C34H20F4O2 (No. 2); HSE06+D3(BJ); volume of the unit cell (Z = 1) 601.9 Å³
K2HfCu2S4 (No. 12); PET-OMat-S (machine-learned potential); unit cell volume 375.2 Å³; number of formula units Z 2; volume per atom 20.85 Å³
ordered Hf0.5Ti0.5Ir3 (No. 123); r2SCAN; cell volume (8 atoms) 118.5 Å³
Al4N3P (No. 156); PBE+D3(BJ) (remark: doubtful: the cell may not be fully relaxed); unit-cell volume 275.5 Å³; number of formula units Z 2